First-principles data

ZrCr3Al2C2 (space group P3m1) was studied in DFT-PBEsol, where its volume equals 12.2 Å³ per atom.